{"compound": "Lu6Ge4O17", "space_group": "No. 13", "system": "H interstitial defect", "method": "r²SCAN with HSE06 band edges", "(+/-) thermodynamic transition level above the valence band edge [eV]": 3.69, "(+/-) thermodynamic transition level below the conduction band edge [eV]": 1.69}
{"compound": "Ga2GeSe", "space_group": "No. 122", "system": "Ge-on-Se antisite defect", "method": "r²SCAN with HSE06 band edges", "remark": "further charges may be stable", "(0/-) thermodynamic transition level above the valence band edge [eV]": 0.28, "(0/-) thermodynamic transition level below the conduction band edge [eV]": 0.92, "(-/2-) thermodynamic transition level above the valence band edge [eV]": 0.55, "(-/2-) thermodynamic transition level below the conduction band edge [eV]": 0.65}
{"compound": "CuAlTeS", "space_group": "Cc", "system": "Ni on Cu's site", "method": "DD-RSH-CAM", "(+/0) thermodynamic transition level above the valence band edge [eV]": 1.46, "(+/0) thermodynamic transition level below the conduction band edge [eV]": 1.52}
{"compound": "Ga2CuAgTe2Se2", "space_group": "No. 5", "system": "vacancy on the Ag sublattice", "method": "r²SCAN+rVV10 with HSE06 band edges", "(0/-) thermodynamic transition level above the valence band edge [eV]": 0.04, "(0/-) thermodynamic transition level below the conduction band edge [eV]": 1.15}
{"compound": "α-GeTe", "space_group": "No. 160", "system": "N interstitial defect", "method": "r²SCAN+rVV10 with HSE06 band edges", "(0/-) thermodynamic transition level above the valence band edge [eV]": 0.01, "(0/-) thermodynamic transition level below the conduction band edge [eV]": 0.71}
{"compound": "Ca6K2Si4O15", "space_group": "No. 13", "system": "Li incorporated on the Ca sublattice, site 2e at 0 0.7 0.25", "method": "r²SCAN with HSE06 band edges", "remark": "further charges may be stable", "(0/-) thermodynamic transition level above the valence band edge [eV]": 1.47, "(0/-) thermodynamic transition level below the conduction band edge [eV]": 5.19}
{"compound": "ZrHfO4", "space_group": "No. 65", "system": "interstitial Hf", "method": "DD-RSH-CAM", "(4+/2+) thermodynamic transition level above the valence band edge [eV]": 4.73, "(4+/2+) thermodynamic transition level below the conduction band edge [eV]": 1.72, "(2+/0) thermodynamic transition level above the valence band edge [eV]": 5.57, "(2+/0) thermodynamic transition level below the conduction band edge [eV]": 0.88, "(0/-) thermodynamic transition level above the valence band edge [eV]": 5.61, "(0/-) thermodynamic transition level below the conduction band edge [eV]": 0.84}
{"compound": "K5Na3Mo4O16", "space_group": "P1", "system": "interstitial H", "method": "HSE06", "(+/0) thermodynamic transition level above the valence band edge [eV]": 4.43, "(+/0) thermodynamic transition level below the conduction band edge [eV]": 1.45, "(0/-) thermodynamic transition level above the valence band edge [eV]": 4.62, "(0/-) thermodynamic transition level below the conduction band edge [eV]": 1.26}
{"compound": "amorphous Sc2O3", "system": "N on O's site, mean over sites", "method": "HSE06", "remark": "this method failed its lab check; a learned potential made the glass", "(+/0) thermodynamic transition level above the valence band edge [eV]": 2.26, "(+/0) thermodynamic transition level below the conduction band edge [eV]": 3.22, "(0/-) thermodynamic transition level above the valence band edge [eV]": 1.92, "(0/-) thermodynamic transition level below the conduction band edge [eV]": 3.56, "(+/-) thermodynamic transition level above the valence band edge [eV]": 2.09, "(+/-) thermodynamic transition level below the conduction band edge [eV]": 3.39}
{"compound": "CdAg2SiTe2Se2", "space_group": "No. 5", "system": "N incorporated on the Se sublattice", "method": "r²SCAN+rVV10 with HSE06 band edges", "(0/-) thermodynamic transition level above the valence band edge [eV]": 0.13, "(0/-) thermodynamic transition level below the conduction band edge [eV]": 1.20}
{"compound": "quartz (SiO2)", "space_group": "No. 154", "system": "As incorporated on the Si sublattice next to interstitial O", "method": "r²SCAN", "remark": "the host may rearrange around As_Si–O_i(-3); As_Si–O_i(-3) may not be converged", "(-/3-) thermodynamic transition level above the valence band edge [eV]": 5.75}
{"compound": "zinc blende CdTe", "system": "W incorporated on the Cd sublattice", "method": "HSE06", "(2+/+) thermodynamic transition level above the valence band edge [eV]": 0.72, "(2+/+) thermodynamic transition level below the conduction band edge [eV]": 0.86}
{"compound": "Sb4Se3S3", "space_group": "No. 26", "system": "interstitial Se", "method": "HSE06", "remark": "further charges may be stable", "(4+/3+) thermodynamic transition level above the valence band edge [eV]": 0.16, "(4+/3+) thermodynamic transition level below the conduction band edge [eV]": 1.33, "(3+/0) thermodynamic transition level above the valence band edge [eV]": 0.53, "(3+/0) thermodynamic transition level below the conduction band edge [eV]": 0.96}
{"compound": "InZn2AgTe4", "space_group": "No. 121", "system": "Sr incorporated on the Ag sublattice", "method": "HSE06", "remark": "further charges may be stable", "(+/-) thermodynamic transition level above the valence band edge [eV]": 1.51, "(+/-) thermodynamic transition level below the conduction band edge [eV]": 0.02}
{"compound": "Ga2CuAsS2", "space_group": "No. 119", "system": "C incorporated on the As sublattice", "method": "HSE06", "(0/-) thermodynamic transition level above the valence band edge [eV]": 0.07, "(0/-) thermodynamic transition level below the conduction band edge [eV]": 1.09}
{"compound": "SrBiS2F", "space_group": "P4/nmm", "system": "Bi vacancy", "method": "r²SCAN+rVV10 with HSE06 band edges", "remark": "By its imaginary polar vibration the perfect crystal would distort at 0 K, and these numbers are for the undistorted form", "(3+/+) thermodynamic transition level above the valence band edge [eV]": 0.27, "(3+/+) thermodynamic transition level below the conduction band edge [eV]": 0.96, "(+/-) thermodynamic transition level above the valence band edge [eV]": 0.60, "(+/-) thermodynamic transition level below the conduction band edge [eV]": 0.63}
{"compound": "rock salt LaP", "space_group": "No. 225", "system": "S incorporated on the P sublattice", "method": "r²SCAN+rVV10 with HSE06 band edges", "remark": "Its formation energy is below zero at every Fermi level, so either the crystal takes up this defect in bulk, or a competing phase that would limit it isn't listed", "(+/0) thermodynamic transition level above the valence band edge [eV]": 0.12, "(+/0) thermodynamic transition level below the conduction band edge [eV]": 0.00}
{"compound": "melilite-type MgBa2Ge2O7", "system": "La incorporated on the Ba sublattice", "method": "DD-RSH-CAM", "(+/-) thermodynamic transition level above the valence band edge [eV]": 6.59, "(+/-) thermodynamic transition level below the conduction band edge [eV]": 1.13}
{"compound": "CuLa3SiS7", "space_group": "No. 173", "system": "vacancy on the Si sublattice", "method": "r²SCAN with HSE06 band edges", "remark": "further charges may be stable", "(2+/0) thermodynamic transition level above the valence band edge [eV]": 0.95, "(2+/0) thermodynamic transition level below the conduction band edge [eV]": 1.72, "(0/2-) thermodynamic transition level above the valence band edge [eV]": 1.33, "(0/2-) thermodynamic transition level below the conduction band edge [eV]": 1.34, "(2-/4-) thermodynamic transition level above the valence band edge [eV]": 1.94, "(2-/4-) thermodynamic transition level below the conduction band edge [eV]": 0.73}
{"compound": "Ba3Al2F12", "space_group": "Pnnm", "system": "interstitial Al", "method": "DD-RSH-CAM", "(3+/2+) thermodynamic transition level above the valence band edge [eV]": 8.00, "(3+/2+) thermodynamic transition level below the conduction band edge [eV]": 5.00, "(2+/+) thermodynamic transition level above the valence band edge [eV]": 8.39, "(2+/+) thermodynamic transition level below the conduction band edge [eV]": 4.60, "(+/0) thermodynamic transition level above the valence band edge [eV]": 10.22, "(+/0) thermodynamic transition level below the conduction band edge [eV]": 2.77}
{"compound": "BiSe2", "space_group": "C2/m", "system": "Cl on Se's site, site 4i at 0.31 0 0.38", "method": "r²SCAN+rVV10 with HSE06 band edges", "(+/0) thermodynamic transition level above the valence band edge [eV]": 0.79, "(+/0) thermodynamic transition level below the conduction band edge [eV]": 0.00}
{"compound": "orthorhombic BaGeO3", "system": "F incorporated on the O sublattice, site 4a at 0.24 0.1 0.59", "method": "r²SCAN with HSE06 band edges", "(+/-) thermodynamic transition level above the valence band edge [eV]": 3.66, "(+/-) thermodynamic transition level below the conduction band edge [eV]": 1.82}
{"compound": "AgK5O2S", "space_group": "No. 123", "system": "N incorporated on the O sublattice", "method": "DD-RSH-CAM", "(+/0) thermodynamic transition level above the valence band edge [eV]": 2.26, "(+/0) thermodynamic transition level below the conduction band edge [eV]": 2.43, "(0/-) thermodynamic transition level above the valence band edge [eV]": 4.29, "(0/-) thermodynamic transition level below the conduction band edge [eV]": 0.41}
{"compound": "melt-quenched amorphous SiN1.333", "system": "Rh incorporated on the Si site, mean over sites", "method": "HSE06", "remark": "this method failed its lab check in oxides; a learned potential made the glass", "(2-/3-) thermodynamic transition level above the valence band edge [eV]": 3.08, "(2-/3-) thermodynamic transition level below the conduction band edge [eV]": 1.13, "(0/2-) thermodynamic transition level above the valence band edge [eV]": 1.89, "(0/2-) thermodynamic transition level below the conduction band edge [eV]": 2.32}